Q: What does hybrid DFT (HSE06) give for RbKTl₂BrCl₃ (Pm)?
A: The mean distance from Cl to its 6 nearest neighbours is 3.278 Å and the mean distance from Br to its 6 nearest neighbours is 3.344 Å.

Q: What does r²SCAN+rVV10 give for Sr5Mn5O13 (P4/m)?
A: The density is 5.51 g/cm³, the energy above competing phases is 4 meV/atom and the cohesive energy is 5.49 eV/atom.

Q: What does TASK give for CsRbGe₂F₆ (Pm)?
A: The computed band gap is 4.9 eV.

Task: estimate the DFT (r2SCAN) result for FeNi₂Pt (P4/mmm).
Answer: net moment 1.3 μB/atom